Calculated properties

formula & symmetry & functional & remark & result \\
\hline
orthorhombic Rb$_2$CuAlP$_2$ & Ibam & r²SCAN+rVV10 shifted to the HSE06 gap & - & computed absorption onset relative to the band gap 0.57 eV; direct absorption onset at α = 10 μm⁻¹ 2.69 eV; optical absorption coefficient for vertical transitions at a wavelength of 589 nm 0.83 per μm; photovoltaic efficiency limit of a 0.5 μm film from direct optical transitions 14.9 % \\
monoclinic BaGeP$_2$ & C2/c & r²SCAN+rVV10 shifted to the HSE06 gap & - & computed absorption onset relative to the band gap 0.58 eV; direct absorption onset at α = 10 μm⁻¹ 2.55 eV; optical absorption coefficient for vertical transitions at a wavelength of 589 nm 1.6 per μm; photovoltaic efficiency limit of a 0.5 μm film from direct optical transitions 16.8 % \\
rhombohedral InSiPo & R-3m & r²SCAN+rVV10 shifted to the HSE06 gap & - & computed absorption onset relative to the band gap 0.92 eV; direct absorption onset at α = 10 μm⁻¹ 2.14 eV; optical absorption coefficient for vertical transitions at a wavelength of 589 nm 8.6 per μm; photovoltaic efficiency limit of a 0.5 μm film from direct optical transitions 8.8 % \\
trigonal Cs$_3$TlNp$_2$O$_9$ & P-3m1 & r²SCAN shifted to the HSE06 gap & - & computed absorption onset relative to the band gap 0.58 eV; direct absorption onset at α = 10 μm⁻¹ 3.15 eV; optical absorption coefficient for vertical transitions at a wavelength of 589 nm 0.00 per μm; photovoltaic efficiency limit of a 0.5 μm film from direct optical transitions 6.7 % \\
rhombohedral Ca$_2$CdUS$_6$ & R3 & r²SCAN+rVV10 shifted to the HSE06 gap & - & computed absorption onset relative to the band gap 0.19 eV; direct absorption onset at α = 10 μm⁻¹ 2.71 eV; optical absorption coefficient for vertical transitions at a wavelength of 589 nm 0.00 per μm; photovoltaic efficiency limit of a 0.5 μm film from direct optical transitions 11.8 % \\
orthorhombic ErAsTe & Pnma & r²SCAN shifted to the HSE06 gap & 4f levels left out & computed absorption onset relative to the band gap 0.08 eV; direct absorption onset at α = 10 μm⁻¹ 1.14 eV; optical absorption coefficient for vertical transitions at a wavelength of 589 nm 30 per μm; photovoltaic efficiency limit of a 0.5 μm film from direct optical transitions 16.1 % \\
SnV3S6 & P63/mcm & r²SCAN shifted to the HSE06 gap & - & computed absorption onset relative to the band gap 0.08 eV; direct absorption onset at α = 10 μm⁻¹ 0.73 eV; optical absorption coefficient for vertical transitions at a wavelength of 589 nm 37 per μm; photovoltaic efficiency limit of a 0.5 μm film from direct optical transitions 14.5 % \\
orthorhombic BaLaCrTiO$_6$ & Pmma & r²SCAN+U shifted to the HSE06 gap & - & computed absorption onset relative to the band gap 0.50 eV; direct absorption onset at α = 10 μm⁻¹ 4.40 eV; optical absorption coefficient for vertical transitions at a wavelength of 589 nm 0.00 per μm; photovoltaic efficiency limit of a 0.5 μm film from direct optical transitions 5.8 % \\
monoclinic Fe$_2$CrBr$_8$ & Cm & r²SCAN+U+rVV10 shifted to the HSE06 gap & - & computed absorption onset relative to the band gap 0.08 eV; direct absorption onset at α = 10 μm⁻¹ 1.50 eV; optical absorption coefficient for vertical transitions at a wavelength of 589 nm 9.5 per μm; photovoltaic efficiency limit of a 0.5 μm film from direct optical transitions 27.8 % \\
NiGa(BO3)2 & P-1 & r²SCAN+U shifted to the HSE06 gap & - & computed absorption onset relative to the band gap 0.13 eV; direct absorption onset at α = 10 μm⁻¹ 2.48 eV; optical absorption coefficient for vertical transitions at a wavelength of 589 nm 0.00 per μm; photovoltaic efficiency limit of a 0.5 μm film from direct optical transitions 17.2 % \\
triclinic EuGeS$_3$ & P-1 & r²SCAN+rVV10 shifted to the HSE06 gap & - & computed absorption onset relative to the band gap 0.04 eV; direct absorption onset at α = 10 μm⁻¹ 1.98 eV; optical absorption coefficient for vertical transitions at a wavelength of 589 nm 23 per μm; photovoltaic efficiency limit of a 0.5 μm film from direct optical transitions 24.4 % \\
Pr2OCl3 & C2/m & r²SCAN+rVV10 shifted to the HSE06 gap & 4f levels left out & computed absorption onset relative to the band gap 0.00 eV; direct absorption onset at α = 10 μm⁻¹ 1.73 eV; photovoltaic efficiency limit of a 0.5 μm film from direct optical transitions 29.2 % \\